{"compound": "SnPtTl2Se4", "space_group": "I4/mcm", "method": "r2SCAN+rVV10", "cell volume [Å³]": 865.3, "number of atoms in the cell": 32}
{"compound": "B2 AuY", "method": "BLYP", "cell volume V [Å³]": 47.59, "number of atoms in the cell": 2}
{"compound": "Sr4SeS3", "space_group": "Pm-3m", "method": "hybrid DFT (HSE06)", "conventional cell volume [Å³]": 226.5, "number of formula units Z": 1}
{"compound": "AlGa3P4", "space_group": "Pm", "method": "hybrid DFT (HSE06)", "cell volume [Å³]": 163.5, "number of formula units Z": 1, "volume per atom [Å³]": 20.44}
{"compound": "BaHf3N4", "space_group": "P63/mmc", "method": "DFT (r2SCAN)", "volume of the conventional unit cell (Z = 2) [Å³]": 215.2, "volume per atom [Å³]": 13.45}
{"compound": "ZnAl2Se4", "space_group": "Fd-3m", "method": "PET-OMat-S+D3(BJ) (machine-learned potential)", "volume of the conventional unit cell (56 atoms) [Å³]": 1176}
{"compound": "Ge2SiC", "space_group": "P3m1", "method": "hybrid DFT (HSE06)", "cell volume (Z = 2) [Å³]": 128.7}
{"compound": "PrYThAl4", "space_group": "Imm2", "method": "DFT (r2SCAN)", "cell volume V (Z = 2) [Å³]": 357.7, "volume per atom [Å³]": 25.55}
{"compound": "SrAuZn2Sn", "space_group": "Imm2", "method": "DFT (r2SCAN)", "volume of the unit cell (Z = 2) [Å³]": 223.5, "volume per atom [Å³]": 22.35}
{"compound": "InAgAu2Co", "space_group": "P3m1", "method": "PET-OMat-S (machine-learned potential)", "cell volume (Z = 1) [Å³]": 95.30}
{"compound": "Zr14Na6N21", "space_group": "P-3", "method": "DFT (r2SCAN)", "unit cell volume [Å³]": 546.1, "number of formula units Z": 1, "volume per atom [Å³]": 13.32}
{"compound": "AuEu", "space_group": "Cmcm", "method": "DFT (r2SCAN)", "volume of the conventional unit cell (8 atoms) [Å³]": 216.0, "volume per atom [Å³]": 27.00}
{"compound": "Pt2TiS3Se3", "space_group": "P3m1", "method": "optB86b-vdW", "unit cell volume (9 atoms) [Å³]": 180.2, "volume per atom [Å³]": 20.02}
{"compound": "K4HfS4", "space_group": "P-43m", "method": "HSEsol", "unit cell volume [Å³]": 286.2, "number of formula units Z": 1, "volume per atom [Å³]": 31.80}
{"compound": "TaZrV2Si4", "space_group": "Pmm2", "method": "DFT (PBEsol)", "volume of the conventional unit cell [Å³]": 118.3, "number of atoms in the cell": 8, "volume per atom [Å³]": 14.79}
{"compound": "Cd2SPo", "space_group": "I-42d", "method": "PET-MAD-S 1.6 (machine-learned potential)", "unit cell volume [Å³]": 497.0, "number of atoms in the cell": 16}